Calculated properties

Task: estimate the r2SCAN+rVV10 result for CuNi(CN)4 (Cmcm).
Answer: exfoliation energy 14.5 meV/Å², exfoliation energy 70 meV/atom, layer ionisation energy 6.52 eV and layer electron affinity 4.88 eV

Task: estimate the r2SCAN+rVV10 result for Ba2IrGa (R3m, rhombohedral).
Answer: exfoliation energy 33.0 meV/Å², exfoliation energy 137 meV/atom, layer states at Fermi level 0.85 per eV per atom, layer work function 2.49 eV and layer thickness between outermost nuclei 4.13 Å

Q: What does r2SCAN+U+rVV10 give for Mo2SbO8 (P-3m1, trigonal)?
A: The exfoliation energy is 28.9 meV/Å² and the exfoliation energy is 78 meV/atom.

Task: estimate the r2SCAN+rVV10 result for Pt3Bi4Te2 (P31m, trigonal).
Answer: exfoliation energy 48.6 meV/Å², exfoliation energy 234 meV/atom, layer states at Fermi level 0.43 per eV per atom, layer step in vacuum level 0.23 eV and layer thickness between outermost nuclei 2.73 Å

Q: What does optB86b-vdW give for kawazulite (Bi2Te2Se)?
A: The exfoliation energy is 22.7 meV/Å², the depth of a free layer's highest filled level below the vacuum's is 5.54 eV, the net moment of a free layer is 0 μB per nm², the calculated excess of a free layer's least direct gap over its band gap is 0.33 eV and the calculated excess of a free layer's band gap over the crystal's is 0.73 eV.

Task: estimate the r2SCAN+D4 result for CdMoTeO6 (P-421m, tetragonal).
Answer: exfoliation energy 31.17 meV/Å²

Q: What does r2SCAN+rVV10 give for Sn3Sb2Te3 (R3m, rhombohedral)?
A: The exfoliation energy is 38.0 meV/Å² and the exfoliation energy without the dispersion term is 20.9 meV/Å².

Q: What does r2SCAN+rVV10 give for AsSe2 (C2/m, monoclinic)?
A: The exfoliation energy is 19.9 meV/Å², the exfoliation energy is 96 meV/atom, the layer ionisation energy is 5.16 eV and the layer electron affinity is 4.11 eV.

Task: estimate the r2SCAN+rVV10 result for PbGeS3 (P21/c, monoclinic).
Answer: exfoliation energy 24.8 meV/Å², exfoliation energy 88 meV/atom, layer ionisation energy 6.17 eV and layer electron affinity 3.52 eV

Q: What does r2SCAN+rVV10 give for CdAlBr4 (P-1)?
A: The exfoliation energy is 11.2 meV/Å², the exfoliation energy is 37 meV/atom, the layer ionisation energy is 6.43 eV and the layer electron affinity is 3.16 eV.

Task: estimate the r2SCAN+rVV10 result for NiScGa2S5 (P3m1, trigonal).
Answer: exfoliation energy 19.0 meV/Å²

Q: What does r2SCAN+rVV10 give for Ba(SH)2 (P-3m1, trigonal)?
A: The exfoliation energy is 12.1 meV/Å², the exfoliation energy is 51 meV/atom, the layer ionisation energy is 5.52 eV and the layer electron affinity is 1.17 eV.

Q: What does r2SCAN+rVV10 give for Tl2HfI5Br (I4mm, tetragonal)?
A: The exfoliation energy is 18.8 meV/Å², the exfoliation energy is 134 meV/atom, the exfoliation energy without relaxing the layer is 25.3 meV/Å², the layer step in vacuum level is 1.14 eV and the layer thickness between outermost nuclei is 5.40 Å.